{"compound": "Li₂O", "space_group": "Fm3̄m", "method": "HSE", "cell volume V [Å³]": 95.25, "number of atoms in the cell": 12}
{"compound": "NiLaGe", "space_group": "P6₃/mmc", "method": "r²SCAN", "cell volume V [Å³]": 127.3, "number of atoms in the cell": 6}
{"compound": "Co₂CaC₂O₇", "space_group": "R32", "method": "PBE+U", "cell volume V (hexagonal axes) [Å³]": 536.0, "number of atoms in the cell": 36, "volume per atom [Å³]": 14.89}
{"compound": "RhGaBr6", "space_group": "C2", "method": "rVV10", "cell volume V [Å³]": 439.3, "number of formula units Z": 2}
{"compound": "LuSi2NbO8", "space_group": "I-4m2", "method": "MACE-MPA-0 (machine-learned potential)", "cell volume V [Å³]": 268.1, "number of formula units Z": 2}
{"compound": "VRhS₄", "space_group": "Pnma", "method": "r²SCAN+rVV10", "cell volume V [Å³]": 406.6, "number of formula units Z": 4}
{"compound": "Al₈NbTi₃", "space_group": "Cm", "method": "MACE-MPA-0 (machine-learned potential)", "cell volume V [Å³]": 380.2, "number of atoms in the cell": 24, "volume per atom [Å³]": 15.84}
{"compound": "NbWGeSi₃", "space_group": "Cm", "method": "HSE", "cell volume V [Å³]": 171.5, "number of formula units Z": 2}